Simulation summary

compound & symmetry & method & bulk modulus [GPa] \\
\hline
Ni$_{2}$ZrYP$_{2}$ & P6$_{3}$/mmc, No. 194 & r2SCAN meta-GGA & 155 \\
ScBi$_{2}$AgS$_{5}$ & Cmc2$_{1}$, No. 36 & r2SCAN meta-GGA & 37 \\
Re$_{2}$RuO$_{6}$ & P4$_{2}$/mnm, No. 136 & r2SCAN meta-GGA & 297 \\
Mg$_{3}$RbCs$_{2}$F$_{9}$ & R$\bar{3}$m, No. 166 & r²SCAN+rVV10 & 53 \\
Al$_{2}$Ba$_{3}$Ge$_{2}$ & Immm, No. 71 & r2SCAN meta-GGA & 36 \\
GaAl3N4 & Pmn21 & r2SCAN meta-GGA & 207 \\
Y3SbO7 & P-1 & r2SCAN meta-GGA & 162 \\
MgScNO & Pbcm & r2SCAN meta-GGA & 151 \\
HgCaNaSb & F$\bar{4}$3m, No. 216 & r²SCAN+rVV10 & 36 \\
Pt$_{2}$Ag$_{5}$ & I4/mmm, No. 139 & DFT (PBEsol) & 154 \\
InSi$_{2}$P & P2$_{1}$/m, No. 11 & r²SCAN+rVV10 & 80 \\
Zn$_{6}$La$_{5}$Ca & Cmmm, No. 65 & r2SCAN meta-GGA & 47 \\
VMg$_{2}$O$_{3}$ & Immm, No. 71 & r²SCAN+U & 173 \\
SnNiSe & P2$_{1}$3, No. 198 & r2SCAN meta-GGA & 98 \\
Sr2Ca2Bi2Se & I4/mmm & r²SCAN+rVV10 & 36 \\
La6As2S & C2/m & r2SCAN meta-GGA & 47 \\